Calculations on BNa2O3Rb (Pmmn) with r2SCAN yield an electron Frohlich coupling of 3.02, an electron polaron binding of 146 meV, an electron polaron mass of 0.88 m_e, a hole Frohlich coupling of 7.60 and a mean longitudinal polar phonon of 46 meV.